DFT results

| Crystal | Symmetry | Theory | Remark | Result |
|---|---|---|---|---|
| Mg₂S₄Zr | C2/m | optPBE-vdW | - | unit-cell volume (Z = 2) 325.0 Å³ |
| SrIr2Ge2 | Fmmm | PBEsol | - | unit-cell volume 371.9 Å³; number of atoms in the cell 20 |
| CaF₅Y | C2/c | r2SCAN | - | unit-cell volume 353.6 Å³; number of atoms in the cell 28; volume per atom 12.63 Å³ |
| cubic antiperovskite OSnSr₃ | - | r2SCAN | - | unit-cell volume (5 atoms) 136.3 Å³; volume per atom 27.26 Å³ |
| ordered Zr₀.₅Ti₀.₅Si₂ | Amm2 | PBE | - | unit-cell volume 188.2 Å³; number of atoms in the cell 12 |
| Pb4Cd2SnTe7 | R3m | PBEsol | - | unit-cell volume (hexagonal axes) 1308 Å³; number of formula units Z 3 |
| beryllium carbonate | Ama2 | r2SCAN | - | unit-cell volume (Z = 12) 610.8 Å³ |
| Zr2AgC | P63/mmc | LDA | - | unit-cell volume (Z = 2) 130.8 Å³; volume per atom 16.35 Å³ |
| Mo₃Ta | Pm3̄m | EAM (force field) | - | unit-cell volume 69.22 Å³; number of formula units Z 1; volume per atom 17.31 Å³ |
| BaLaO₈P₂ | P3̄m1 | PBEsol | - | unit-cell volume 202.7 Å³; number of formula units Z 1 |
| Au₂HgSSe₃Si | Cm | PBEsol | - | unit-cell volume (Z = 2) 377.8 Å³ |
| Li₂NiP | P6₃/mmc | r2SCAN | - | unit-cell volume (Z = 2) 101.9 Å³; volume per atom 12.74 Å³ |
| CsI₄In₂Tl | P2/m | PET-OMat-S (machine-learned potential) | - | unit-cell volume (Z = 1) 385.4 Å³; volume per atom 48.17 Å³ |
| GeRu | Pm3̄m | PBEsol | - | unit-cell volume (2 atoms) 26.92 Å³; volume per atom 13.46 Å³ |
| fcc iron | - | PBEsol | not the ground state; doubtful | unit-cell volume (4 atoms) 39.58 Å³; volume per atom 9.895 Å³ |
| Fe₃Ni₂ | Immm | MEAM (force field) | doubtful: it relaxed to a cell whose proportions differ from the given one's by over 8% | unit-cell volume (Z = 2) 115.5 Å³; volume per atom 11.55 Å³ |